Calculated properties

Formula & Symmetry & System & Theory & Result \\
\hline
Ba$_3$Rh$_2$Bi$_4$ intermetallic & C2/m, monoclinic & - & r²SCAN+rVV10 & colour CIELAB (L*) 73; colour CIELAB (a*) 2; colour CIELAB (b*) 3; colour CIELAB (C*) 3 \\
FeNiPd7 & Fmm2 & - & MACE-MPA-0 (machine-learned potential) & bulk modulus 165 GPa \\
scandium zinc carbide (Sc$_3$ZnC) & Pm$\bar{3}$m, cubic & - & DFT (r2SCAN) & absorption of a small sphere in water (400 to 700 nm) 13 μm²/μm³; absorption of a small sphere in water (700 to 1350 nm) 5.4 μm²/μm³ \\
Sc$_3$CuIn$_2$ intermetallic & P4/mmm, tetragonal & - & DFT (PBEsol) & volume 19.9 Å³ per atom \\
lanthanum indium carbide (La$_4$In$_2$C) & I4$_1$/amd, tetragonal & - & DFT (r2SCAN) & plasma frequency 2.39 eV; rms Fermi velocity 2.92 ×10⁵ m/s; resistivity times mean free path 26.4 ×10⁻¹⁶ Ω m²; lowest plasma frequency 1.73 eV; highest plasma frequency 2.65 eV; resistivity times mean free path along best axis 21.8 ×10⁻¹⁶ Ω m² \\
zinc indium sulfide (Zn$_5$In$_2$S$_8$) & I$\bar{4}$m2, tetragonal & holes & HSE06 with spin–orbit coupling & Seebeck coefficient at 900 K (doping 1e+18 per cm³) 758 μV/K; Seebeck coefficient at 900 K (doping 1e+19 per cm³) 560 μV/K; Seebeck coefficient at 900 K (doping 1e+20 per cm³) 362 μV/K; Seebeck coefficient at 900 K (doping 1e+21 per cm³) 170 μV/K \\
MoBe$_{22}$ intermetallic & Fd$\bar{3}$m, cubic & - & DFT (r2SCAN) & field gradient Vzz (Mo) 0.00 ×10²¹ V/m² \\
BaCuSeF & P4/nmm, tetragonal & - & PET-MAD-S 1.6 (machine-learned potential) & volume 20.4 Å³ per atom \\
Cl2MnO3W & Cmcm, no. 63 & - & hybrid DFT (HSE06) & sizes of the largest moments within atomic spheres (Mn) 4.18 μB \\
chromium titanium telluride (Cr$_2$TiTe$_4$) & C2/m, monoclinic & - & vdW-DF2 & theoretical band gap 0.00 eV \\
AuAsS & Pca2$_1$, orthorhombic & - & HSE06 with spin–orbit coupling & undoped conductivity over relaxation time (600 K) 0.0024 ×10¹⁸ per Ω m s; undoped conductivity over relaxation time (900 K) 0.067 ×10¹⁸ per Ω m s \\
Na$_2$Mn(SO$_4$)$_2$·4H$_2$O & P2$_1$/c, monoclinic & - & r²SCAN+U & mean Bader charge (Na) 0.91 e; mean Bader charge (Mn) 1.62 e; mean Bader charge (H) 0.64 e; mean Bader charge (S) 4.06 e; mean Bader charge (O) -1.39 e \\